Simulation summary

At the G0W0 from r2SCAN level, Zn7Be5Si6O24 (P1) shows a calculated direct–fundamental quasiparticle gap difference (G₀W₀, electron–hole interaction neglected) of 0.00 eV.